{"compound": "YPt2In2", "space_group": "P4/nmm", "method": "r2SCAN meta-GGA", "Fermi-level DOS projected onto Y 4d orbitals (per eV per Y atom)": 0.66, "Fermi-level DOS projected onto Pt 5d orbitals (per eV per Pt atom)": 0.21, "Fermi-level DOS projected onto In 5s orbitals (per eV per In atom)": 0.046, "Fermi-level DOS projected onto In 5p orbitals (per eV per In atom)": 0.43}
{"compound": "F22O2SrZr6", "space_group": "P6_3mc, #186", "system": "electron trapped by its own lattice distortion", "method": "r2SCAN meta-GGA", "remark": "The perfect crystal gains by a distortion that a defect or a carrier set off in another calculation, so it is probably unstable at 0 K, and these numbers are for the undistorted form", "self-trapping energy [eV]": 1.08, "trap level below the conduction band edge [eV]": 2.38, "lattice distortion energy [eV]": 1.30, "hopping activation energy E_a [eV]": 0.26}
{"compound": "Br4CsOV", "space_group": "C2, #5", "method": "r2SCAN+rVV10", "energy above the convex hull [meV atom⁻¹]": 30, "E_coh [eV/atom]": 3.60, "D_calc [g/cm3]": 4.12}
{"compound": "tetragonal HfO2(001)/monoclinic BiVO4(010) interface", "method": "r2SCAN+rVV10 with HSE06 band edges", "valence band offset of HfO2 with respect to BiVO4 [eV]": -0.993, "conduction band offset of HfO2 with respect to BiVO4 [eV]": 2.17}
{"compound": "CdCu4S8Sn2Zn", "space_group": "P-42m, #111", "system": "Sb substitutional on Sn (Sb_Sn), 1d position, fractional coordinates 0.5, 0.5, 0", "method": "HSE06 hybrid DFT", "ε(1+/0) − E_v [eV]": 0.67, "E_c − ε(1+/0) [eV]": 0.47, "ε(0/1-) − E_v [eV]": 1.07, "E_c − ε(0/1-) [eV]": 0.07}
{"compound": "GaLa4Sn3", "space_group": "Pmm2, #25", "method": "r2SCAN meta-GGA", "magnetization M [Bohr magnetons per atom]": 0.00}
{"compound": "glassy Sn–O (33.3 at.% Sn and 66.7 at.% O)", "system": "C substitutional on O (C_O), avg. over sites", "method": "HSE06 hybrid DFT", "remark": "this method missed its lab check; a learned potential made the glass; only 2 of 6 sites gave a value", "E_t − E_V, vertical transition -1 → 0 [eV]": 0.81, "vertical trap depth below the conduction band edge for q = -1 → 0 [eV]": 1.50}
{"compound": "Mg(0001) grown on KPrO2(0001)", "method": "r2SCAN+rVV10", "remark": "this method failed a lab check: work of separation", "work of separation per unit area [J/m2]": 0.205}